Calculated properties

We ran r2SCAN on Co3Ni13 (Amm2) and found that its magnetisation is 1.04 T and its spin polarisation at Fermi level is -79 %.